Simulation summary

* Na2CdPb in F-43m, no. 216: DFT (r2SCAN) magnetic moment 0.00 μB/formula unit
* PtAu2Al6 in P-3m1, no. 164: DFT (r2SCAN) magnetic moment 0.00 μB/formula unit
* MnPd6Cu in P4/mmm, no. 123: DFT (r2SCAN) magnetic moment 0.00 μB/formula unit
* IrAl2 in I4/mmm, no. 139: DFT (r2SCAN) magnetic moment 0.00 μB/formula unit
* Tm2NiGe3 in Fmmm: DFT-PBE (remark: 4f moments left out) magnetic moment 0.00 μB/formula unit
* KRhPu2S4 in Cmcm, no. 63: DFT (r2SCAN) magnetic moment 0.00 μB/formula unit
* MnPdNi in P-6m2: r2SCAN+rVV10 (remark: another spin order may be lower) magnetic moment 4.88 μB/formula unit
* CsRe(PO4)2 in P-3, no. 147: DFT (r2SCAN) magnetic moment 0.00 μB/formula unit
* Na3VS4 in P-421c: r2SCAN+rVV10 magnetic moment 0.00 μB/formula unit
* MnCr4VS8 in P2/m: hybrid DFT (HSE06) magnetic moment 0.00 μB/formula unit
* YCo2SiSb in I4mm: r2SCAN+rVV10 (remark: another spin order may be lower) magnetic moment 1.47 μB/formula unit
* Ir3Co4 in Imm2, no. 44: BEEF-vdW (remark: not the ground state) magnetic moment 5.69 μB/formula unit
* U4NiGa12 in Im-3m, no. 229: DFT (r2SCAN) magnetic moment 0.00 μB/formula unit
* Ba4ZrN4 in P-1, no. 2: DFT (r2SCAN) magnetic moment 0.00 μB/formula unit
* BaCuB2O5 in C2, no. 5: DFT-PBE magnetic moment 0.00 μB/formula unit
* LaCoGe2 in Cmmm, no. 65: DFT (r2SCAN) magnetic moment 0.00 μB/formula unit
* GaPSe2S2 in P21/c: DFT (r2SCAN) magnetic moment 0.00 μB/formula unit
* Mo2Co3Cu in R-3m: DFT-PBEsol (remark: another spin order may be lower) magnetic moment 2.00 μB/formula unit
* Mg2CrTaN4 in P2/m: DFT (r2SCAN) magnetic moment 0.00 μB/formula unit
* In2Zr6P3S6 in R32, no. 155: DFT (r2SCAN) magnetic moment 0.00 μB/formula unit
* InCrFBr2 in P4/mmm, no. 123: DFT-PBEsol (remark: other calculations of this phase find no net moment) magnetic moment 4.00 μB/formula unit
* K3AuGe4 in Pmmn, no. 59: DFT (r2SCAN) magnetic moment 0.00 μB/formula unit
* Mg3Sc(AsO4)(SO4)3 in P-4m2: DFT (r2SCAN) magnetic moment 0.00 μB/formula unit
* CuSbF6 in R-3: hybrid DFT (HSE06) magnetic moment 0.03 μB/formula unit
* Cu4Ga3AlTe8 in P-4, no. 81: r2SCAN+rVV10 magnetic moment 0.00 μB/formula unit
* NpP in Fm-3m: AM05 magnetic moment 3.48 μB/formula unit
* TlSbS2 in R-3m: vdW-DF-cx magnetic moment 0.00 μB/formula unit
* V2Zn9Al3 in P-3m1: DFT-PBE magnetic moment 0.00 μB/formula unit
* Cr3HfCN3 in P4/mmm: hybrid DFT (HSE06) (remark: another spin order may be lower) magnetic moment 8.56 μB/formula unit
* Tl2MgO4 in Fd-3m, no. 227: hybrid DFT (HSE06) magnetic moment 0.00 μB/formula unit
* FeCo4Ni7 in P-1, no. 2: r2SCAN+rVV10 magnetic moment 15.27 μB/formula unit
* BaLaThCu3Sb4 in P1, no. 1: r2SCAN+rVV10 magnetic moment 0.00 μB/formula unit